First-principles data

Calculations on a neutral native lithium interstitial in Li2HgHF6 (C2/m, monoclinic) (pure-element reservoirs, 30-atom supercell) with r2SCAN (remark: doubtful) yield an energy of formation of -5.02 eV.
Calculations on LaCoPd2Ga4 (R-3m, rhombohedral) with r2SCAN yield an average volume per atom of 17.4 Å^3/atom.
Calculations on cubic AgCl(110) grown on cubic BAs(110) with r2SCAN+rVV10 yield an interfacial work of separation of 0.938 J/m2, a d_min (film–substrate) of 1.88 Å and a potential step due to the interface dipole of 0.437 eV.
As measured, unstrained GaAs (zincblende, F-43m) has a band gap of 1.4 eV. Calculations on GaAs (gallium arsenide) (P4_2/mnm, tetragonal) (+3.6% biaxial strain parallel to (001)) with evGW0@r2SCAN yield a theoretical band gap of 0.88 eV.
With r2SCAN, we obtain for Hf4ZnC2S (P-6m2, hexagonal) a CIELAB lightness L* of 72, an a* value of 6, a CIELAB yellow-blue coordinate b* of 5 and a metric chroma C*ab of 8.
Calculations on VCu (Pm-3m, cubic) (fixed VRu cell) with SCAN yield a mean density of states in a window of roughly ±0.2 eV centred on EF of 0.744 states/eV per atom and a mean Fermi speed of 1.967 10⁵ m/s.
With HSE06, we obtain for the aluminum interstitial in bixbyite yttria a (1-/0) acceptor level above the valence band of 5.07 eV and a (1-/0) acceptor level below the conduction band of 0.58 eV.
Calculations on CaGa2Cl8 (C2/m, monoclinic) with r2SCAN+rVV10 yield a Vzz(Ca) of 1.44 ×10²¹ V/m², an EFG asymmetry (Ca) of 0.76, an abs(CQ) for Ca of 1.42 MHz, a highest NQR transition frequency for Ca of 0.286 MHz, a Vzz(Ga) of -4.88 ×10²¹ V/m² and an EFG asymmetry (Ga) of 0.14.
With r2SCAN, we obtain for La4Ir2Sn (Cmcm) a Sn 5s electron count per atom (filled states) of 1.4, a centroid of the occupied Sn 5s PDOS (EF = 0) of -6.83 eV, a Sn 5p electron count per atom (filled states) of 3.0 and a centroid of the occupied Sn 5p PDOS (EF = 0) of -1.34 eV.
Calculations on CdZn2Se2Br2 (P-4m2, tetragonal) with r2SCAN yield a density of 4.79 g cm⁻³, a formation energy ΔEcp relative to the most competing phases of 55 meV/atom and an atomization energy per atom of 2.56 eV atom⁻¹.
Calculations on Co7Ni3 (Amm2) with r2SCAN yield a largest atomic magnetic moment of 2.02 μ_B, a magnetization of 1.64 T, an absolute value of the spin polarization at EF of 65 % and a magnetic energy difference ΔE = E_other − EFM (lowest-energy other order) of 60 meV per magnetic atom.
With HSE06 with spin–orbit coupling, we obtain for Sr4N2S (Cmcm, orthorhombic) a ni(900 K) of 2.3e+16 per cm³.
Calculations on MgCoIrGa (F-43m) with r2SCAN yield a Bader partial charge averaged over Mg sites of 1.61 e, a Bader partial charge averaged over Co sites of -0.20 e, a Bader partial charge averaged over Ir sites of -1.81 e and a Bader partial charge averaged over Ga sites of 0.41 e.
With mBEEF, we obtain for Fe2PtPdNi4 (P4/mmm, tetragonal) (remark: doubtful: it includes the strain energy of another functional's geometry) an enthalpy of formation of -0.22 eV atom⁻¹.
Calculations on Ba4TeSe3 (R-3m, rhombohedral) with PET-MAD-S 1.6+D3(BJ) (machine-learned potential) yield an isotropic shear modulus μ (Hill approximation) of 23.01 GPa, a VRH Young's modulus of 57.54 GPa, an elastic constant C11 of 67.50 GPa, an elastic constant C12 of 20.64 GPa, an elastic constant C13 of 27.50 GPa and an elastic constant C33 of 59.72 GPa.
Calculations on SrScP (P4/nmm, tetragonal) with r2SCAN+rVV10 yield a Sc–P nearest-neighbor distance of 2.66 Å and a Sr–P nearest-neighbor distance of 3.28 Å.